First-principles data

cubic HfZrZn2 (#225) | DFT (r2SCAN) | total magnetic moment 0.00 μB per formula unit
triclinic Ni4Pt2Ga (#1) | DFT (r2SCAN) | magnetic moment 2.70 μB/formula unit
cubic Sr2MnScO6 (#225) | DFT (r2SCAN) | net moment 3.59 μB/formula unit
orthorhombic Na2Si3O7 (#36) | DFT (r2SCAN) | magnetic moment per formula unit 0.00 μB